First-principles data

Calculations on C$_{2}$Hf$_{3}$ScSe$_{2}$ [#156] with r²SCAN yield a calculated band gap E$_{g}$ of 0.00 eV. Calculations on Ba$_{2}$CrO$_{6}$Ru [#164] with r2SCANh yield a band gap calculated with the r2SCANh hybrid functional of 1.71 eV and a minimum direct gap minus fundamental gap from r2SCANh of 0.02 eV. With r²SCAN, we obtain for Sr2Rh3Ge5 [Ibam] an ε$_{2}$^inter(0.5 eV) of 91, an ε$_{2}$^inter(0.75 eV) of 43, an ε$_{2}$^inter(1 eV) of 28, an ε$_{2}$^inter(1.25 eV) of 23, an ε$_{2}$^inter(1.5 eV) of 21 and an ε$_{2}$^inter(2 eV) of 16. With r²SCAN, we obtain for CoPt$_{2}$Zn [#123] a formation energy from the elements of -0.37 eV per atom. Calculations on MnN$_{4}$NiTi$_{2}$ [#11] with r²SCAN yield a net magnetization of 0.00 Bohr magnetons per atom. With r2SCAN+U, we obtain for CaMo$_{2}$O$_{6}$Y [#6] a volume per atom of 12.3 Å³/atom. Calculations on O$_{8}$Ru$_{3}$Ti [#71] (at 600 kelvin) with r²SCAN yield a size of cubic forces relative to harmonic forces in per cent for classical thermal motion of 20, a Γ$_{4ph}$ as a percentage of Γ$_{total}$ for heat-carrying phonons of 14 and a wave-like tunneling share of κ$_{L}$ in percent of 8. With r2SCAN+rVV10 with HSE06 band edges, we obtain for carbon replacing arsenic ($\mathrm{C_{As}}$) in AsLaSeSr [#160] an acceptor level (0/-1) above E$_{v}$ of 0.68 eV and an acceptor level (0/-1) below E$_{c}$ of 0.68 eV.